Calculated properties

We ran r2SCAN on Rb4Sc5S10 [C2/m] and found that its cell volume V is 959.9 Å³ and its number of atoms in the cell is 38.
When MnFeNi2 [Pmmm] is calculated with MACE-MPA-0 (machine-learned potential), the volume of the conventional unit cell is 46.29 Å³ and the number of atoms in the cell is 4.
We ran r2SCAN on ScHfCu [P4/nmm] and found that its cell volume V (6 atoms) is 114.9 Å³.
We ran rVV10 on GaAlTe2 [P-6m2] and found that its cell volume is 255.8 Å³ and its number of atoms in the cell is 8.